Co₂U₅O₁₂ in P1̄
functional: r2SCAN+U
cell volume V: 259.9 Å³
number of atoms in the cell: 19

ZrBeSi in P6₃/mmc
functional: r2SCAN+rVV10
unit cell volume (6 atoms): 86.82 Å³

TiVC in P2₁/m
functional: DFT-PBEsol
unit cell volume: 69.62 Å³
number of formula units Z: 2

Ti₃TeSe in Cmcm
functional: HSE06+D3(BJ)
volume of the conventional unit cell: 369.5 Å³
number of formula units Z: 4

In₃ScO₆ in R3̄
functional: DFT-r2SCAN
volume of the unit cell (hexagonal axes): 770.1 Å³
number of formula units Z: 6

Hf₁₅RuO₃₂ in P1
functional: DFT-r2SCAN
conventional cell volume (Z = 1): 534.7 Å³

Ga₃Al₂P₄As in R3m
functional: DFT-HSE06
unit cell volume (hexagonal axes): 626.8 Å³
number of formula units Z: 3
volume per atom: 20.89 Å³

Fe5Ir4 in I4/mmm
functional: DFT-PBEsol
remark: not the ground state
cell volume: 219.6 Å³
number of formula units Z: 2
volume per atom: 12.20 Å³

K2Al2Sb2O7 in P-3m1
functional: r2SCAN+rVV10
unit cell volume (13 atoms): 218.1 Å³

ZnGaAsS in R3m
functional: r2SCAN+D3(BJ)-ATM
volume of the unit cell (hexagonal axes, Z = 3): 252.4 Å³

ZnNi₂O₄ in I4₁/amd
functional: r2SCAN+U
cell volume V: 276.1 Å³
number of formula units Z: 4

CaHgH3 in R3c
functional: DFT-PBEsol
unit cell volume (hexagonal axes, Z = 6): 419.1 Å³
volume per atom: 13.97 Å³

Te8S in C2
functional: DFT-r2SCAN
cell volume V: 632.7 Å³
number of formula units Z: 2

Cs₂LiPO₄ in Cmc2₁
functional: DFT-r2SCAN
cell volume: 567.4 Å³
number of formula units Z: 4

ScAu2Al in Fm-3m
functional: PET-OMAD-S (machine-learned potential)
volume of the conventional unit cell (16 atoms): 275.1 Å³

Ga₃Al₄NAs₆ in R3m
functional: PET-OMAD-S+D3(BJ) (machine-learned potential)
unit cell volume (hexagonal axes, 42 atoms): 853.8 Å³